DFT results

Compound & Symmetry & Method & Result \\
\hline
orthorhombic ZnMgS2 & Pna21 & HSE06 & unit cell volume 341.6 Å³; number of atoms in the cell 16; volume per atom 21.35 Å³ \\
monoclinic AcNaCs2I6 & P21/c & r2SCAN+rVV10 & volume of the unit cell 913.8 Å³; number of formula units Z 2 \\
tetragonal Zn2NiRh & P4/mmm & vdW-DF-cx & unit cell volume (Z = 1) 50.08 Å³ \\
triclinic GaScGeSiO7 & P1 & MACE-MPA-0 (machine-learned potential) & unit cell volume (11 atoms) 128.7 Å³; volume per atom 11.70 Å³ \\
orthorhombic Rh2Si & Pnma & PBE & unit cell volume 161.0 Å³; number of formula units Z 4 \\
wurtzite ZnTe & - & PBE+D3(BJ) & unit cell volume 113.0 Å³; number of formula units Z 2 \\
orthorhombic LiAu & Pmma & PBEsol & unit-cell volume (4 atoms) 58.53 Å³; volume per atom 14.63 Å³ \\
trigonal Zn2MgO3 & P-3m1 & r2SCAN & unit-cell volume (Z = 1) 57.61 Å³ \\